Simulation summary

Task: estimate the r²SCAN result for Ba4MgSi2N6 (space group Fddd, No. 70) (at 600 kelvin).
Answer: frequency below which heat is carried (50%) 119 cm-1 and frequency below which heat is carried (90%) 370 cm-1

Task: estimate the r²SCAN result for Ta2O5 (space group Cm, No. 8) (at 600 kelvin).
Answer: frequency below which heat is carried (50%) 61 cm-1 and frequency below which heat is carried (90%) 473 cm-1